DFT results

| crystal | space group | method | permittivity at 633 nm (ε1) | permittivity at 633 nm (ε2) |
|---|---|---|---|---|
| ZrNi2Ge2 | P4/nmm | r²SCAN | 3.6 | 22 |
| ScCu2Zn2 | I4/mmm | r²SCAN | -11 | 8.3 |
| Zr3IrAu2Zn3 | P-62m | r²SCAN | 11 | 20 |
| CuAlAsO | P4/nmm | r²SCAN | 3.1 | 12 |
| WMo5 | Cmmm | r²SCAN | 4.2 | 31 |
| Zr3Ni2Zn3 | P-62m | r²SCAN | -1.7 | 22 |
| Y2Pt4ZnSi3 | P-4m2 | r²SCAN | -5.0 | 12 |
| terbium trialuminide | R-3m | r²SCAN | 0.41 | 32 |
| Sc6InGa5 | Immm | r²SCAN | -1.3 | 26 |
| Y6Rh5Ir | Cmmm | r²SCAN | -5.6 | 9.2 |
| hafnium diarsenide | Pnma | r²SCAN | 14 | 19 |
| La2PtGa3 | Pmm2 | r²SCAN | -0.35 | 11 |
| LaPt7Sb2P2 | I4/mmm | r²SCAN | -2.5 | 22 |
| Ru2GaGe | P4/mmm | r²SCAN | 9.0 | 10 |
| SrAg2Al2 | I4/mmm | r²SCAN | -15 | 15 |
| Sr6RhGa2 | P-62m | r²SCAN | -8.2 | 12 |
| Y5SiS5 | C2/m | r²SCAN | 5.3 | 5.8 |
| Mg3Rh2Ag3 | P-62m | r²SCAN | -7.6 | 14 |
| CaZn3Al2 | Cmcm | r²SCAN | -6.6 | 43 |
| HfAuZn | P-62m | r²SCAN | 5.5 | 31 |
| BaCd2 | Imma | r²SCAN | -7.1 | 18 |
| B2 YIn | Pm-3m | r²SCAN | -3.9 | 26 |
| La2MgIr4Sn3 | P-4m2 | r²SCAN | 6.1 | 19 |
| ScGaAl6 | Cmmm | r²SCAN | -22 | 43 |
| BiMgTeO6 | P-31c | r²SCAN | 3.8 | 1.8 |
| Y4AuTe3 | Cmmm | r2SCAN+rVV10 | 3.1 | 7.6 |
| Ba2Cu3P4 | Ibam | r²SCAN | 12 | 9.6 |
| MgHf2Zr3N6 | C2/m | r²SCAN | -9.8 | 4.1 |
| Sr2Cu3Zn | Fmmm | r²SCAN | -9.1 | 10 |
| Ba6AgAu5 | Immm | r²SCAN | -0.79 | 6.0 |
| ScNi2Cu3 | P6/mmm | r²SCAN | -2.4 | 18 |
| BaYPd2P2 | P-3m1 | r²SCAN | 3.3 | 16 |